Simulation summary

AlIn4P3As2 in I-4m2 by DFT (PBEsol) -> unit cell volume 508.1 Å³, number of atoms in the cell 20, volume per atom 25.41 Å³
BiLiO3 in R-3 by MACE-MPA-0 (machine-learned potential) -> unit cell volume (hexagonal axes, 30 atoms) 390.2 Å³
Zn2SiO4-II by DFT (PBEsol) -> unit cell volume 318.4 Å³, number of atoms in the cell 28
Zn2AuRu in P4/mmm by hybrid DFT (HSE06) -> unit cell volume 57.54 Å³, number of atoms in the cell 4
GeSi2 in P3m1 by DFT (r2SCAN) -> unit cell volume (Z = 2) 125.3 Å³
Sn2Ag4Ba2SeS5Te2 in P1 by SevenNet-l3i5+D3(BJ) (machine-learned potential) -> unit cell volume (16 atoms) 422.4 Å³
Ir5CrSc6 in Immm by DFT (r2SCAN) -> unit cell volume (24 atoms) 406.9 Å³
ZrScN2 in P4/mmm by DFT (PBEsol) -> unit cell volume (4 atoms) 45.77 Å³
WNbSe3Te in P3m1 by PBE+D3(BJ) -> unit cell volume 129.4 Å³, number of formula units Z 1, volume per atom 21.57 Å³
Cu3Ba2O4Cl2 in I4/mmm by RPBE -> unit cell volume (22 atoms) 469.0 Å³
Fe2Mn3Se6 in C222 by DFT (r2SCAN) -> unit cell volume 540.3 Å³, number of formula units Z 2, volume per atom 24.56 Å³
Hf4Zn2Sn5 in P2/m by SevenNet-l3i5 (machine-learned potential) -> unit cell volume 238.2 Å³, number of formula units Z 1
IrMgLaSi2 in P4/nmm by DFT (PBE) -> unit cell volume 200.2 Å³, number of formula units Z 2, volume per atom 20.02 Å³
TiMo in Cmmm by EAM (force field) (remark: doubtful: it relaxed to a cell whose proportions differ from the given one's by over 8%) -> unit cell volume 66.07 Å³, number of formula units Z 2
EuIr6B4 in P6/mmm by DFT (r2SCAN) -> unit cell volume 156.3 Å³, number of atoms in the cell 11
Sr3ZnO4 in Amm2 by hybrid DFT (HSE06) (remark: doubtful: two programs disagree under PBEsol) -> unit cell volume (16 atoms) 313.1 Å³
Cs2SnCl3Br in I4mm by DFT (PBEsol) -> unit cell volume (14 atoms) 528.3 Å³
NiCsI3 in P6_3/mmc by r2SCAN+rVV10 -> unit cell volume 712.4 Å³, number of atoms in the cell 20
Mg7Pt8Tl in I4/mmm by DFT (r2SCAN) -> unit cell volume (Z = 2) 507.2 Å³
GaLi2PTe in P4/mmm by DFT (r2SCAN) -> unit cell volume 100.3 Å³, number of atoms in the cell 5
IrYLaO5 in C2/m by DFT (r2SCAN) -> unit cell volume 461.8 Å³, number of atoms in the cell 32, volume per atom 14.43 Å³
Be12Mn in I4/mmm by DFT (PBE) -> unit cell volume 213.4 Å³, number of formula units Z 2
Cu4Pd5V in Pmma by DFT (r2SCAN) -> unit cell volume 269.8 Å³, number of atoms in the cell 20, volume per atom 13.49 Å³
InLaF6 in R-3 by DFT (PBEsol) (remark: doubtful) -> unit cell volume (hexagonal axes, Z = 3) 505.4 Å³
Fe2Zn2K3S6 in C2/m by DFT (r2SCAN) -> unit cell volume 615.2 Å³, number of formula units Z 2, volume per atom 23.66 Å³
Ga5InSc4La2 in I4/mmm by DFT (PBEsol) -> unit cell volume 505.0 Å³, number of formula units Z 2
VCsAs2O7 in C2 by DFT (r2SCAN) -> unit cell volume 409.5 Å³, number of atoms in the cell 22
Al2SeS in R3m by PBE+D3(BJ) -> unit cell volume (hexagonal axes) 549.5 Å³, number of formula units Z 6
CsFe4HC13O13 in Cc by r2SCAN+rVV10 -> unit cell volume 1924 Å³, number of formula units Z 4
MnTe in R-3m by DFT (LDA) -> unit cell volume (hexagonal axes) 134.2 Å³, number of atoms in the cell 6
Pt2Rh3Ir2 in P-1 by PET-OMat-S (machine-learned potential) -> unit cell volume (Z = 1) 102.1 Å³
Ba2SrSc2O6 in I4/mmm by DFT (r2SCAN) -> unit cell volume 351.3 Å³, number of atoms in the cell 22, volume per atom 15.97 Å³